Computed values

crystal  symmetry  theory  result
Ca<sub>2</sub>Au<sub>3</sub>In<sub>6</sub>  P-62m  r2SCAN meta-GGA  interband ε2 (0.5 eV) 65; interband ε2 (0.75 eV) 71; interband ε2 (1 eV) 57; interband ε2 (1.25 eV) 36; interband ε2 (1.5 eV) 23; interband ε2 (2 eV) 22
Ba<sub>3</sub>Al<sub>2</sub>Sn<sub>3</sub>  Cmcm  r2SCAN meta-GGA  interband ε2 (3 eV) 17; interband ε2 (5 eV) 5.1
PaMn<sub>2</sub>Si<sub>2</sub>C  P4/mmm  r2SCAN meta-GGA  interband ε2 (0.5 eV) 73; interband ε2 (0.75 eV) 40; interband ε2 (1 eV) 32; interband ε2 (1.25 eV) 30; interband ε2 (1.5 eV) 25; interband ε2 (2 eV) 16
LuNi<sub>2</sub>Al<sub>3</sub>  P6/mmm  r2SCAN meta-GGA  interband ε2 (3 eV) 12; interband ε2 (5 eV) 8.5